First-principles data

formula	symmetry	system	method	remark	result
Cd2 O5 Zn3	Pna2_1, #33	(110) surface	DFT (r2SCAN)	-	surface energy 1.05 J/m²
Cd1 Mg3 Te4	P-4m2, #115	Co at the Mg position, site 2f at 0.5 0.5 0.25, in the growth that favours it most	r2SCAN+rVV10 with HSE06 band edges	-	formation energy with Fermi level at valence band top (charge +2) 0.97 eV; formation energy with Fermi level at valence band top (charge +1) 0.52 eV; formation energy with Fermi level at valence band top (charge 0) 0.57 eV; formation energy with Fermi level at valence band top (charge -1) 2.64 eV
Cu1 Rh2 Ti3	Cmmm, #65	-	DFT (r2SCAN)	-	permittivity at 633 nm (ε1) -0.67; permittivity at 633 nm (ε2) 11
Eu1 I12 Sn5	C2/m, #12	-	r2SCAN+rVV10	-	sizes of spin moments (with spin-orbit coupling, Eu) 6.89 μB; net spin moment (with spin-orbit coupling) 6.98 μB per formula unit
Fe1 N1 Pt1 V2	P4/mmm, #123	-	DFT (r2SCAN)	-	bulk modulus 209 GPa
La5Ni2Ga3	Cmcm	-	DFT (r2SCAN)	-	states at the Fermi level per eV per atom of its element (La 5d) 0.97; states at the Fermi level per eV per atom of its element (La 4f) 0.10; states at the Fermi level per eV per atom of its element (Ni 3d) 0.55; states at the Fermi level per eV per atom of its element (Ga 4s) 0.021; states at the Fermi level per eV per atom of its element (Ga 4p) 0.45
Br6 Li2 Mn1 Pb1	R3, #146	-	r2SCAN+U+rVV10 shifted to the HSE06 gap	-	onset of direct absorption at 1 per μm 4.40 eV; calculated onset above band gap 0.15 eV; onset of direct absorption at 10 per μm 4.55 eV; direct absorption at 589 nm 0.00 per μm; efficiency of an ideal solar cell 0.5 μm thick by direct absorption 0.0 %
BaPdF5	C2/c	-	DFT (r2SCAN)	-	gap slope with pressure -19.0 meV/GPa; calculated gap slope with log volume 0.70 eV; calculated least direct gap slope with log volume 0.35 eV; log moment slope with log volume 0.31; hydrostatic bulk modulus 36.8 GPa
Co1 Cr1 Ga2 Ir2 Ti2	P-4m2, #115	-	DFT (r2SCAN)	-	reflectance (450 nm) 51 %; reflectance (550 nm) 50 %; reflectance (633 nm) 48 %; reflectance (650 nm) 48 %
Ba2 Bi1 O6 Zn1	Fm-3m, #225	-	DFT (r2SCAN)	-	elastic constant (C11) 144 GPa; elastic constant (C12) 91.9 GPa; elastic constant (C44) 58.6 GPa
Ag4 Mg5 Sc1	P4/mmm, #123	-	DFT (r2SCAN)	-	calculated band gap 0.00 eV
β-Ga2O3	C2/m	C on O's site next to Sn on Ga's site	hybrid DFT (HSE06)	C_O–Sn_Ga(+5) may not be converged	metastable transition level above valence band (+5/+4) 2.59 eV; metastable transition level below conduction band (+5/+4) 1.59 eV
Ge8 Si5 Sn3	Pm, #6	Al at the Si position (site 3 of 5), 1 in 10	DFT (r2SCAN)	-	calculated gap between filled and empty levels 0.000 eV
Cl2 F1 H1 Sr2	P-4m2, #115	-	DFT (r2SCAN)	-	volume 19.7 Å³ per atom
Ru2 Ti3	P4/mmm, #123	neutral Ru on the Ti site (site 2 of 4), 40-atom cell, Ru-rich	BEEF-vdW	doubtful: it includes the strain energy of another functional's geometry	defect formation energy -2.06 eV
C1 Ge2 Si7	Imm2, #44	-	DFT (r2SCAN)	-	volume 18.5 Å³ per atom
As1 B3 O6	P2_12_12_1, #19	-	DFT (PBEsol)	-	shear modulus 6 GPa; Young's modulus 12 GPa
Nb(110) on top of ZrO2(101) (tetragonal zirconia structure)	-	-	r2SCAN+rVV10	-	spacing 1.38 Å
Ga1 Se3 Sn1 Tl1	Cmcm, #63	Mössbauer signal from 119Sn nuclei	r2SCAN+rVV10	-	isomer shift against CaSnO3 or SnO2 (Sn) 3.83 mm/s; quadrupole splitting (Sn) -0.30 mm/s; field gradient Vzz (Sn) 3.61 ×10²¹ V/m²
Ca1 S2	I4/mcm, #140	-	DFT (PBEsol)	-	energy of formation -1.44 eV per atom
Na1 O6 Sb1 Sr3	R-3c, #167	(10-10) surface	DFT (r2SCAN)	-	surface energy 1.28 J/m²
B2 Ba1 La1 N2 Pd2	P4/nmm, #129	-	DFT (r2SCAN)	-	density 7.22 g/cm³; energy above competing phases 99 meV/atom; cohesive energy 5.50 eV/atom; states at Fermi level 0.33 per eV per atom
Cd1 Mg1 S2	P3m1, #156	-	DFT (r2SCAN)	-	energy relative to the Pmc21 order 4.975 meV/atom
Ga1 N1 Sc1 Y2	P4/mmm, #123	-	DFT (r2SCAN)	-	shear modulus 75.3 GPa; Young's modulus 181 GPa; Poisson ratio 0.20; density 5.15 g/cm³; hydrostatic bulk modulus 101 GPa; universal anisotropy index 0.09
La0.7Y0.3O1.29N0.14 on a 4H-SiC substrate	-	-	r2SCAN with hybrid band edges	a learned potential made the glass	hole barrier 0.472 eV
hexagonal La2O3	-	defect pair of Si at the La position and an interstitial H atom	hybrid DFT (HSE06)	-	transition level above valence band (+2/0) 3.55 eV; transition level below conduction band (+2/0) 1.76 eV; transition level above valence band (0/-2) 4.73 eV; transition level below conduction band (0/-2) 0.58 eV
Al1 Ga3 Sb4	P-43m, #215	(110) surface, GaAlSb2 termination above Ga2Sb2, from the bulk band edges	r2SCAN+rVV10	-	surface ionization energy 4.76 eV
Ba2 Cu1 O6 Te1	Cmc2_1, #36	temperature: 300	Boltzmann equation in the hybrid HSE06	without scattering by spins	mean lattice thermal conductivity in HSE06 at 300 K 1.87 W/(m K); lattice thermal conductivity in its worst direction at 300 K by the Boltzmann equation in HSE06 1.46 W/(m K); ratio of the best direction's lattice thermal conductivity to the worst's at 300 K by the Boltzmann equation in HSE06 1.57
F12 Fe2 Pb3	P-1, #2	-	r2SCAN+U	-	elastic constant (C45) 1.9 GPa; elastic constant (C46) -0.9 GPa; elastic constant (C56) 3.9 GPa
Rb3Zn2PdF9	P-3m1	-	r2SCAN shifted to the HSE06 gap	-	refractive index at long wavelengths 1.58; electronic permittivity 2.49; refractive index at 589 nm 1.60; birefringence at long wavelengths 0.012; birefringence at 589 nm 0.018; Abbe number 36
As1 Cr2 Pd8	Immm, #71	-	DFT (r2SCAN)	-	states at the Fermi level per eV per atom of its element (Cr 3d) 1.37; states at the Fermi level per eV per atom of its element (Pd 4d) 0.36; states at the Fermi level per eV per atom of its element (As 4s) 0.075; states at the Fermi level per eV per atom of its element (As 4p) 0.26
F10 Mn4 Zn1	R-3m, #166	-	hybrid DFT (HSE06)	-	calculated band gap 4.91 eV